First-principles data

| crystal | case | method | remark | result |
|---|---|---|---|---|
| non-crystalline La₄₀O₆₀ | Nb replacing La (Nb_La), ⟨…⟩ over sites | HSE | this method failed its lab check; a learned potential made the glass | effective correlation energy U_eff at q = +1 0.18 eV; effective correlation energy U_eff at q = 0 0.26 eV |
| amorphous ZnSnO3 | N on O's site, mean over sites | HSE | this method failed its lab check; a learned potential made the glass | effective correlation energy U_eff at q = 0 0.16 eV |
| non-crystalline Hf₃₃.₃₃O₆₆.₆₇ | electrons trapped by the film itself, ⟨…⟩ over sites | HSE | this method failed its lab check; a learned potential made the glass | effective correlation energy U_eff at q = -1 -0.17 eV |
| non-crystalline O₆₆.₆₇Zr₃₃.₃₃ | vacancy on the O site (V_O), ⟨…⟩ over sites | HSE | this method failed its lab check; a learned potential made the glass | effective correlation energy U_eff at q = +1 0.08 eV; effective correlation energy U_eff at q = 0 0.36 eV |
| non-crystalline O₇₁.₄₃Ta₂₈.₅₇ | Pt replacing Ta (Pt_Ta), ⟨…⟩ over sites | HSE | this method failed its lab check; a learned potential made the glass | effective correlation energy U_eff at q = -1 1.73 eV; effective correlation energy U_eff at q = -2 -0.24 eV; effective correlation energy U_eff at q = -3 1.55 eV |
| non-crystalline Ca₁₀Mg₁₀O₆₀Si₂₀ | Ti replacing Mg (Ti_Mg), ⟨…⟩ over sites | HSE | this method failed its lab check; a learned potential made the glass; HSE06 spreads holes too much in silica | effective correlation energy U_eff at q = +1 1.83 eV; effective correlation energy U_eff at q = 0 0.82 eV |
| non-crystalline Si₀.₄₂₈₆N₀.₅₇₁₄ | Au replacing Si (Au_Si), ⟨…⟩ over sites | HSE | this method failed its lab check in oxides; a learned potential made the glass; only 2 of 6 sites gave a value | effective correlation energy U_eff at q = -1 0.94 eV |